Simulation summary

Formula, Space group, System, Theory, Remark, Result
hexagonal GaN, -, N vacancy defect (v_N), HSE06 hybrid DFT, shallow levels aren't counted, highest stable charge state q_max 3 e; q_min (most negative stable charge) 0 e
Si-I, -, substitutional Te dopant next to a substitutional Sb dopant (Te_Si–Sb_Si), HSE06 hybrid DFT, shallow levels aren't counted, highest stable charge state q_max 3 e; q_min (most negative stable charge) 0 e
4H-SiC, -, N interstitial next to substitutional Ti on the Si site (N_i–Ti_Si), HSE06 hybrid DFT, Ti_Si–N_i can rearrange into a lower defect; shallow levels aren't counted, highest stable charge state q_max 2 e; q_min (most negative stable charge) -1 e
HfSiO4, I41/amd, Si on Hf's site next to Y on Hf's site, HSE06 hybrid DFT, the host may rearrange around Si_Hf–Y_Hf(+1); shallow levels aren't counted, highest stable charge state q_max 1 e